{"compound": "Na2AuAs", "space_group": "Cmcm", "system": "carriers: holes", "method": "hybrid DFT (HSE06)", "smallest principal hole effective mass (HSE06) [m0]": 0.13, "largest eigenvalue of the HSE06 hole effective mass tensor [m0]": 2.36, "assured valence-band density of states effective mass at the HSE06 level [m0]": 0.60, "hole Fermi surface complexity factor (HSE06)": 9.4, "assured hole complexity factor calculated with the HSE06 hybrid functional": 1.3, "smallest HSE06 direct gap between the top two valence bands near the band edge [eV]": 0.20}